vdW-DF3-opt2 run on Pd2AgSn (space group P4/mmm) finished: cell volume = 67.96 Å³, number of formula units Z = 1
optB88-vdW run on Ti3Mo2Al (space group P4/mmm) finished: volume of the unit cell = 97.01 Å³, number of formula units Z = 1
rev-vdW-DF2 run on Sc2GeSb2Te7 (space group P-3m1, #164) finished: unit-cell volume = 368.4 Å³, number of atoms in the cell = 12, volume per atom = 30.70 Å³
r2SCAN run on Sr2VWO6 (space group Fm-3m, #225) (remark: not the ground state; doubtful) finished: cell volume V (Z = 4) = 493.3 Å³
PET-OMat-S (machine-learned potential) run on PdFe2CoNi (space group P4mm, #99) finished: unit-cell volume = 122.5 Å³, number of atoms in the cell = 10
PBE run on Li4In3GaSe8 (space group R3m, #160) finished: volume of the unit cell (hexagonal axes) = 1263 Å³, number of formula units Z = 3
PET-OMAD-S+D3(BJ) (machine-learned potential) run on PbSnAs2 (space group R3m, #160) finished: unit cell volume (hexagonal axes, 12 atoms) = 377.7 Å³
r2SCAN run on VTiTaSi3 (space group Imm2, #44) finished: cell volume V (12 atoms) = 191.4 Å³
r2SCAN run on Ti2Pd3 (space group C2/m, #12) finished: cell volume (10 atoms) = 152.4 Å³
PBEsol run on YAg3P (space group P4mm) finished: volume of the conventional unit cell (Z = 1) = 94.66 Å³
r2SCAN run on barium silicide (space group P6/mmm, #191) finished: conventional cell volume = 75.13 Å³, number of formula units Z = 1
r2SCAN run on VPd5Te (space group P4/mmm) finished: conventional cell volume = 118.7 Å³, number of formula units Z = 1
r²SCAN+rVV10 run on BaPdAs (space group I41md, #109) finished: conventional cell volume = 304.6 Å³, number of formula units Z = 4, volume per atom = 25.38 Å³
rev-vdW-DF2 run on MnGeO2 (space group P4/nmm) finished: cell volume (8 atoms) = 113.9 Å³
PBE+D3(BJ) run on TiSn4S10 (space group P-3m1, #164) finished: unit cell volume = 325.7 Å³, number of formula units Z = 1
r2SCAN run on YMgIn (space group P63/mmc, #194) finished: volume of the conventional unit cell = 149.8 Å³, number of formula units Z = 2
r²SCAN+rVV10 run on Tl2MgHfS4 (space group C2/c) finished: volume of the conventional unit cell = 728.6 Å³, number of formula units Z = 4, volume per atom = 22.77 Å³
r²SCAN+rVV10 run on HgZn2Te3 (space group Imm2) finished: volume of the unit cell = 361.8 Å³, number of atoms in the cell = 12
r2SCAN run on Pd4AlGaS6 (space group P1, #1) finished: unit-cell volume = 230.6 Å³, number of formula units Z = 1
r²SCAN+rVV10 run on Na2AgHgCl5 (space group Cmc21, #36) finished: unit-cell volume = 868.0 Å³, number of formula units Z = 4, volume per atom = 24.11 Å³
BEEF-vdW run on Ca3LaFe4C4 (space group I4mm) finished: volume of the conventional unit cell (Z = 2) = 396.4 Å³
r²SCAN+rVV10 run on CsY5Ni4Bi4Te2 (space group P3m1, #156) finished: conventional cell volume = 421.3 Å³, number of formula units Z = 1
HSE06 run on Co2In3 (space group P-3m1, #164) (remark: doubtful) finished: unit-cell volume = 99.76 Å³, number of formula units Z = 1, volume per atom = 19.95 Å³
r2SCAN run on Re2CoGaGe4 (space group P-4n2, #118) finished: unit-cell volume (Z = 4) = 481.9 Å³